GaIn$_{2}$PSb$_{2}$ (space group I-4m2), (100) surface, 4.4 Å thick film / hybrid DFT (HSE06) / calculated band gap 1.37 eV
CaPt$_{3}$Si (space group I4mm) / DFT (r2SCAN) / spectral reflectance R(λ) at 450 nm 54 % / spectral reflectance R(λ) at 550 nm 58 % / spectral reflectance R(λ) at 633 nm 60 % / spectral reflectance R(λ) at 650 nm 61 %
GdIn3 (space group Pm-3m) / DFT (r2SCAN) / DOS at E$_{F}$ 0.46 per eV per atom
HfTi4Mn (space group C2/m) / MACE-MPA-0 (machine-learned potential) / frequency of the lowest Γ-point optical mode (negative values denote imaginary frequencies) 100.3 cm-1
AsPd$_{5}$Y (space group P4/mmm) / DFT (r2SCAN) / heat of formation -0.72 eV atom⁻¹
amorphous Al$_{0.9}$Si$_{0.1}$O$_{0.34}$N$_{0.8}$/4H-SiC interface / r2SCAN with hybrid band edges (remark: a learned potential made the glass) / VBO (4H-SiC − Al$_{0.9}$Si$_{0.1}$O$_{0.34}$N$_{0.8}$) 0.970 eV
NTi$_{4}$ (space group Cmce) / DFT (r2SCAN) / heat of formation -0.88 eV atom⁻¹
AuCuTe$_{4}$W (space group I222) / DFT (r2SCAN) / volume per atom 30.5 Å^3/atom
Al$_{3}$Ti$_{2}$V (space group Cmmm) / DFT (r2SCAN) / volume per atom 15.6 Å^3/atom
Ca$_{2}$Ga$_{3}$La (space group Cmmm) / DFT (r2SCAN) / ε′(633 nm) -6.3 / ε$_{2}$ at 633 nm 23
Cu5Sn (space group R32) / DFT (LDA) / N(E) within ~0.4 eV of E$_{F}$ 0.291 states/eV per atom
Pt$_{4}$Ru (space group I4/m) / DFT (r2SCAN) / interband ε$_{2}$ at 0.5 eV 276 / interband ε$_{2}$ at 0.75 eV 189 / interband ε$_{2}$ at 1 eV 92 / interband ε$_{2}$ at 1.25 eV 58 / interband ε$_{2}$ at 1.5 eV 42 / interband ε$_{2}$ at 2 eV 27
C$_{12}$H$_{10}$N$_{2}$O (space group Pc) / r2SCAN+rVV10 / stiffness coefficient c$_{46}$ -0.7 GPa
Se$_{2}$SnY$_{3}$ (space group C2/c) / DFT (r2SCAN) / intermediate-to-maximum principal plasma frequency ratio 0.99 / solar absorption efficiency of a flat surface 60 % / visible light transmittance of a film 200 nm thick 0.00 % / plasmonic figure of merit −ε′/ε″ at 555 nm 0.00 / R(555 nm) 35 % / polarization-dependent reflectance difference (555 nm) 1 points
MnPd2Zn (space group Pmma), (110) surface / DFT (r2SCAN) / surface energy γ 1.54 J/m^2
Au$_{4}$In$_{6}$Sr (space group I-42m) / DFT (r2SCAN) / PDOS(E$_{F}$) of strontium 4d orbitals per eV per atom of Sr 0.34 / PDOS(E$_{F}$) of gold 5d orbitals per eV per atom of Au 0.099 / PDOS(E$_{F}$) of indium 5s orbitals per eV per atom of In 0.13 / PDOS(E$_{F}$) of indium 5p orbitals per eV per atom of In 0.44
Bi$_{2}$CaCu$_{2}$O$_{4}$Te$_{2}$ (space group I4/mmm) / r2SCAN+rVV10 / magnitude of C$_{Q}$(Bi) 278 MHz / highest nuclear quadrupole resonance frequency of bismuth 46.3 MHz / EFG tensor eigenvalue V$_{zz}$ for Cu 1.22 ×10²¹ V/m² / electric field gradient asymmetry η at the copper nucleus 0.00 / magnitude of C$_{Q}$(Cu) 6.47 MHz / highest nuclear quadrupole resonance frequency of copper 3.24 MHz
GdDyS2Cl2 (space group Pmm2) / r2SCAN+rVV10 / m$_{dh}$* 1.8 m0 / valence-band effective DOS at 300 K 6.3e+19 per cm³ / E(VB) − E(VB−1) in the spin channel of the valence-band maximum 0.13 eV
Bi$_{2}$O$_{4}$PoSe (space group P4/mmm) / hybrid DFT (HSE06) / calculated direct gap E$_{g}$^dir 2.10 eV / calculated electronic band gap E$_{g}$ with SOC included 0.90 eV / calculated lowest direct bandgap including spin-orbit interaction 1.64 eV
Cu$_{4}$InLa (space group F-43m) / DFT (r2SCAN) / frequency of the lowest Γ-point optical mode (negative values denote imaginary frequencies) 101.1 cm-1
Br$_{3}$CrFr (space group C2/m) / hybrid DFT (HSE06) / maximum magnitude of the atomic-sphere moment μ(Cr) 3.56 μB
Mo$_{3}$NbZr$_{2}$ (space group R-3m) / PET-MAD-S 1.6 (machine-learned potential) / heat of formation -0.12 eV atom⁻¹
AgHg$_{3}$O$_{6}$Sb (space group R-3c) / hybrid DFT (HSE06) / calculated direct gap E$_{g}$^dir 2.14 eV / calculated electronic band gap E$_{g}$ with SOC included 2.14 eV / calculated lowest direct bandgap including spin-orbit interaction 2.14 eV
CuFeSn$_{4}$Sr$_{2}$ (space group Amm2) / DFT (r2SCAN) / Sn 5p electron count per atom (filled states) 3.3 / mean energy of the filled tin 5p states measured from the Fermi level -2.52 eV